DFT results

Compound; Space group; Case; Functional; Result
orthorhombic YPdGa2; Cmcm, #63; neutral missing palladium atom, simulation box of 32 atoms; PBEsol; D(E) averaged from about 0.4 eV below to about 0.4 eV above EF 0.454 states/eV per atom
tetragonal TaO (tantalum monoxide); P4/nmm, #129; -; r2SCAN; "D(E) averaged from about 0.2 eV below to about 0.2 eV above EF 0.613 states/eV per atom; Fermi-surface average of vF 4.146 10⁵ m/s"
orthorhombic Ag4Se2F; Cmcm, #63; -; r2SCAN; "lightness in the CIE L*a*b* color space 53; color coordinate a* 2; b* coordinate in CIELAB colour space -9; C* value in CIELAB color space 9"
Ti3Co4Zn; R-3m; -; r2SCAN; "elastic constant C11 300 GPa; elastic constant C12 106 GPa; elastic constant C13 97.3 GPa; elastic constant C33 302 GPa; elastic constant C44 86.0 GPa; elastic constant C14 -13.7 GPa"